DFT results

tetragonal HfNbCN (I41md, tetragonal) | PET-OMat-S (machine-learned potential) | cell volume 186.9 Å³ | number of atoms in the cell 16
LaPdGa2Si (I4mm) | PET-MAD-S 1.6 (machine-learned potential) | cell volume (10 atoms) 192.8 Å³ | volume per atom 19.28 Å³